Calculated properties

r²SCAN gives Ba2InSi3Zn4 in P-4m2, no. 115 a shear modulus of 37.7 GPa, a Young's modulus of 93.9 GPa, a Poisson ratio of 0.25, a density of 5.65 g/cm³, a hydrostatic bulk modulus of 61.4 GPa and a universal anisotropy index of 0.11.